Calculated properties

r2SCAN with HSE06 band edges gives the point defect Vac_Zn in double perovskite strontium zinc tungstate (space group P21/c, #14) (in the growth that favours it most) (remark: The perfect crystal gains by a distortion that a defect or a carrier set off in another calculation, so it is probably unstable at 0 K, and these numbers are for the undistorted form) an E_f(q = +1, EF = E_VBM) of 2.35 eV and an E_f(q = -2, EF = E_VBM) of 5.93 eV.